Computed values

## Mg14ZrSn (No. 38)
r2SCAN results
Re(ε) at 633 nm: -23
Im(ε) at 633 nm: 20

## LiSrP (No. 194)
r2SCAN results
volume: 22.2 Å³/atom